Calculated properties

r2SCAN gives Sn₄Cu₃ (C2/m, #12) a shortest distance from Cu to its first shell of neighbours of 2.647 Å and a longest distance from Cu to its first shell of neighbours of 2.829 Å.